Compound  Symmetry  Functional  Result
Na5Mg10In4GaTe20  P21  r2SCAN+rVV10  unit cell volume 2814 Å³; number of formula units Z 2
NaBeTaO4  Pnma, orthorhombic  DFT-PBEsol  unit-cell volume (Z = 4) 333.5 Å³
Co5Pd2Ni  R3m, rhombohedral  DFT-r2SCAN  unit-cell volume (hexagonal axes) 286.5 Å³; number of formula units Z 3
KMg4As3  R-3m, rhombohedral  DFT-r2SCAN  unit-cell volume (hexagonal axes) 602.1 Å³; number of atoms in the cell 24